At the r2SCAN meta-GGA level, Pd4Au2Bi3 in C2/m shows an electrons per atom (filled shells, Pd 4d) of 9.4, a band centre from the Fermi level (filled shells, Pd 4d) of -2.94 eV, an electrons per atom (filled shells, Au 5d) of 9.7, a band centre from the Fermi level (filled shells, Au 5d) of -4.31 eV, an electrons per atom (filled shells, Bi 6s) of 1.8 and a band centre from the Fermi level (filled shells, Bi 6s) of -11.14 eV.
At the r2SCAN meta-GGA level, Y$_3$IrSi$_3$ in C2/m shows an electrons per atom (filled shells, Y 4d) of 2.2, a band centre from the Fermi level (filled shells, Y 4d) of -2.29 eV, an electrons per atom (filled shells, Ir 5d) of 8.1, a band centre from the Fermi level (filled shells, Ir 5d) of -3.40 eV, an electrons per atom (filled shells, Si 3p) of 2.9 and a band centre from the Fermi level (filled shells, Si 3p) of -3.16 eV.
At the r2SCAN meta-GGA level, ScCuAuGa in F-43m shows an electrons per atom (filled shells, Ga 4s) of 1.3, a band centre from the Fermi level (filled shells, Ga 4s) of -6.97 eV, an electrons per atom (filled shells, Ga 4p) of 2.8 and a band centre from the Fermi level (filled shells, Ga 4p) of -3.32 eV.
At the r2SCAN meta-GGA level, Hf$_2$Ti$_4$Ge$_3$C$_3$ in C2/c shows an electrons per atom (filled shells, Hf 5d) of 3.0, an electrons per atom (filled shells, Ti 3d) of 2.8, a band centre from the Fermi level (filled shells, Ti 3d) of -2.67 eV, an electrons per atom (filled shells, Ge 4s) of 1.4, a band centre from the Fermi level (filled shells, Ge 4s) of -8.85 eV and an electrons per atom (filled shells, Ge 4p) of 2.9.
At the r2SCAN meta-GGA level, BaInSn$_4$ in Immm shows an electrons per atom (filled shells, Sn 5s) of 1.5, a band centre from the Fermi level (filled shells, Sn 5s) of -7.00 eV, an electrons per atom (filled shells, Sn 5p) of 2.7 and a band centre from the Fermi level (filled shells, Sn 5p) of -2.61 eV.
At the r2SCAN meta-GGA level, Ti2MnFePt2Ga2 in P-4m2 shows an electrons per atom (filled shells, Pt 5d) of 8.9, a band centre from the Fermi level (filled shells, Pt 5d) of -4.62 eV, an electrons per atom (filled shells, Ga 4s) of 1.2, a band centre from the Fermi level (filled shells, Ga 4s) of -7.86 eV, an electrons per atom (filled shells, Ga 4p) of 2.8 and a band centre from the Fermi level (filled shells, Ga 4p) of -3.97 eV.
At the r2SCAN meta-GGA level, TmAgPb in P$\bar{6}$2m shows an electrons per atom (filled shells, Tm 5d) of 2.0, a band centre from the Fermi level (filled shells, Tm 5d) of -2.46 eV, an electrons per atom (filled shells, Ag 4d) of 9.8, a band centre from the Fermi level (filled shells, Ag 4d) of -5.31 eV, an electrons per atom (filled shells, Pb 6s) of 1.5 and a band centre from the Fermi level (filled shells, Pb 6s) of -9.53 eV.
At the r2SCAN meta-GGA level, BaInAlF$_6$ in P3m1 shows an electrons per atom (filled shells, Ba 5p) of 5.9, a band centre from the valence band top (filled shells, Ba 5p) of -11.85 eV, an electrons per atom (filled shells, In 5s) of 1.8, a band centre from the valence band top (filled shells, In 5s) of -1.23 eV, an electrons per atom (filled shells, In 5p) of 0.5 and a band centre from the valence band top (filled shells, In 5p) of -4.80 eV.
At the r²SCAN+U level, BaW2O6 in C2/m shows an electrons per atom (filled shells, Ba 5p) of 5.9, a band centre from the valence band top (filled shells, Ba 5p) of -12.05 eV, an electrons per atom (filled shells, W 5d) of 3.2, a band centre from the valence band top (filled shells, W 5d) of -4.93 eV, an electrons per atom (filled shells, O 2p) of 4.9 and a band centre from the valence band top (filled shells, O 2p) of -4.23 eV.
At the r²SCAN+rVV10 level, Cs$_4$AtCl$_3$ in Cmmm shows an electrons per atom (filled shells, Cs 5p) of 6.0, a band centre from the valence band top (filled shells, Cs 5p) of -7.00 eV, an electrons per atom (filled shells, At 6p) of 5.7, a band centre from the valence band top (filled shells, At 6p) of -0.32 eV, an electrons per atom (filled shells, Cl 3p) of 5.8 and a band centre from the valence band top (filled shells, Cl 3p) of -1.30 eV.
According to r2SCAN meta-GGA, Ac$_2$ZnRhO$_6$ in P2$_1$/c has an electrons per atom (filled shells, Ac 5f) of 0.4, a band centre from the valence band top (filled shells, Ac 5f) of -3.23 eV, an electrons per atom (filled shells, O 2p) of 4.8 and a band centre from the valence band top (filled shells, O 2p) of -3.10 eV.
According to r2SCAN meta-GGA, PbBi6O4(PO4)4 in P-1 has an electrons per atom (filled shells, Bi 6p) of 1.3, a band centre from the valence band top (filled shells, Bi 6p) of -3.70 eV, an electrons per atom (filled shells, P 3p) of 1.0, a band centre from the valence band top (filled shells, P 3p) of -5.06 eV, an electrons per atom (filled shells, O 2p) of 5.0 and a band centre from the valence band top (filled shells, O 2p) of -2.72 eV.
According to r2SCAN meta-GGA, Lu$_3$Be$_2$Si$_4$ in C2/m has an electrons per atom (filled shells, Lu 5d) of 2.3, a band centre from the Fermi level (filled shells, Lu 5d) of -2.92 eV, an electrons per atom (filled shells, Lu 4f) of 14, a band centre from the Fermi level (filled shells, Lu 4f) of -4.84 eV, an electrons per atom (filled shells, Si 3p) of 2.8 and a band centre from the Fermi level (filled shells, Si 3p) of -3.86 eV.
At the r²SCAN+rVV10 level, TlTaOI$_4$ in C2 shows an electrons per atom (filled shells, Tl 6s) of 1.9, a band centre from the valence band top (filled shells, Tl 6s) of -4.28 eV, an electrons per atom (filled shells, Tl 6p) of 0.8, a band centre from the valence band top (filled shells, Tl 6p) of -2.49 eV, an electrons per atom (filled shells, Ta 5d) of 2.9 and a band centre from the valence band top (filled shells, Ta 5d) of -3.55 eV.
At the r2SCAN meta-GGA level, Cu$_2$HfGe in Cmcm shows an electrons per atom (filled shells, Cu 3d) of 9.7, a band centre from the Fermi level (filled shells, Cu 3d) of -3.86 eV, an electrons per atom (filled shells, Hf 5d) of 3.2, a band centre from the Fermi level (filled shells, Hf 5d) of -2.96 eV, an electrons per atom (filled shells, Ge 4s) of 1.4 and a band centre from the Fermi level (filled shells, Ge 4s) of -9.84 eV.
At the r2SCAN meta-GGA level, NiGeTe in Pmn2$_1$ shows an electrons per atom (filled shells, Te 5s) of 1.8, a band centre from the Fermi level (filled shells, Te 5s) of -12.00 eV, an electrons per atom (filled shells, Te 5p) of 4.1 and a band centre from the Fermi level (filled shells, Te 5p) of -3.85 eV.
According to r2SCAN meta-GGA, GdNiZn in P$\bar{6}$2m has an electrons per atom (filled shells, Zn 3d) of 9.9 and a band centre from the Fermi level (filled shells, Zn 3d) of -7.20 eV.
At the r2SCAN meta-GGA level, Ca$_5$Rh$_2$Ag in I4/mcm shows an electrons per atom (filled shells, Rh 4d) of 9.0, a band centre from the Fermi level (filled shells, Rh 4d) of -1.78 eV, an electrons per atom (filled shells, Ag 4d) of 9.9 and a band centre from the Fermi level (filled shells, Ag 4d) of -5.03 eV.
At the r2SCAN meta-GGA level, Ca$_3$Pd$_2$P$_4$ in C2/m shows an electrons per atom (filled shells, Pd 4d) of 9.4, a band centre from the Fermi level (filled shells, Pd 4d) of -3.55 eV, an electrons per atom (filled shells, P 3p) of 4.1 and a band centre from the Fermi level (filled shells, P 3p) of -3.72 eV.
According to r2SCAN meta-GGA, La$_2$Zn$_5$Sn in Cmcm has an electrons per atom (filled shells, La 5d) of 2.7, a band centre from the Fermi level (filled shells, La 5d) of -2.04 eV, an electrons per atom (filled shells, La 4f) of 0.2, a band centre from the Fermi level (filled shells, La 4f) of -1.30 eV, an electrons per atom (filled shells, Zn 3d) of 10 and a band centre from the Fermi level (filled shells, Zn 3d) of -7.32 eV.
At the r2SCAN meta-GGA level, Pt$_2$AgSn in Fm$\bar{3}$m shows an electrons per atom (filled shells, Pt 5d) of 9.2, a band centre from the Fermi level (filled shells, Pt 5d) of -3.22 eV, an electrons per atom (filled shells, Ag 4d) of 9.8, a band centre from the Fermi level (filled shells, Ag 4d) of -4.93 eV, an electrons per atom (filled shells, Sn 5s) of 1.4 and a band centre from the Fermi level (filled shells, Sn 5s) of -8.68 eV.
According to r2SCAN meta-GGA, KTlTeF$_6$ in P$\bar{3}$1c has an electrons per atom (filled shells, K 3p) of 6.0, a band centre from the valence band top (filled shells, K 3p) of -12.09 eV, an electrons per atom (filled shells, Tl 6s) of 1.9, a band centre from the valence band top (filled shells, Tl 6s) of -3.01 eV, an electrons per atom (filled shells, Tl 6p) of 0.3 and a band centre from the valence band top (filled shells, Tl 6p) of -3.99 eV.
According to r2SCAN meta-GGA, ZrPd$_7$As$_2$ in I4/mmm has an electrons per atom (filled shells, Zr 4d) of 2.7, a band centre from the Fermi level (filled shells, Zr 4d) of -3.52 eV, an electrons per atom (filled shells, Pd 4d) of 9.2, a band centre from the Fermi level (filled shells, Pd 4d) of -3.57 eV, an electrons per atom (filled shells, As 4s) of 1.6 and a band centre from the Fermi level (filled shells, As 4s) of -12.24 eV.
According to r2SCAN meta-GGA, CaLaRh$_2$Al$_4$ in Amm2 has an electrons per atom (filled shells, La 5d) of 2.2, a band centre from the Fermi level (filled shells, La 5d) of -2.51 eV, an electrons per atom (filled shells, La 4f) of 0.2, a band centre from the Fermi level (filled shells, La 4f) of -1.73 eV, an electrons per atom (filled shells, Rh 4d) of 8.5 and a band centre from the Fermi level (filled shells, Rh 4d) of -2.79 eV.